DFT results

| compound | symmetry | functional | result |
|---|---|---|---|
| 2H-tungsten diselenide | - | r2SCAN+D3(BJ) | unit cell volume 123.1 Å³; number of formula units Z 2 |
| IrNi₃Ge₂Si₂ | #38 | r2SCAN | unit cell volume 204.7 Å³; number of formula units Z 2; volume per atom 12.79 Å³ |